First-principles data

Formula; Space group; Functional; Result
YRuVO6; P-1; r2SCAN; conventional cell volume (Z = 2) 219.4 Å³
KTaN2; I-42d; PBEsol; "conventional cell volume 291.1 Å³; number of atoms in the cell 16; volume per atom 18.19 Å³"
Sc3TiO6; P-62m; WC; conventional cell volume (10 atoms) 139.5 Å³
Ru2Al3; I4/mmm; PET-MAD-S 1.6 (machine-learned potential); "conventional cell volume (10 atoms) 135.7 Å³; volume per atom 13.57 Å³"
Ta2S; Pbcm; r2SCAN; "conventional cell volume 632.9 Å³; number of formula units Z 12"
CuAl; Pm-3m; MACE-MPA-0 (machine-learned potential); "conventional cell volume (Z = 1) 26.45 Å³; volume per atom 13.23 Å³"
Be3CdSeTe3; R3m; SevenNet-l3i5 (machine-learned potential); "conventional cell volume (hexagonal axes) 583.1 Å³; number of atoms in the cell 24"
MgZnPbSnS4; P2/m; PBEsol; "conventional cell volume (Z = 1) 164.7 Å³; volume per atom 20.58 Å³"